{"compound": "tetragonal RuPtNiAl3", "space_group": "P4mm, #99", "method": "SevenNet-0 (machine-learned potential)", "volume of the conventional unit cell (Z = 1) [Å³]": 81.01, "volume per atom [Å³]": 13.50}
{"compound": "MgCd2HgS4", "space_group": "P3m1", "method": "DFT-LDA", "volume of the conventional unit cell [Å³]": 188.1, "number of formula units Z": 1}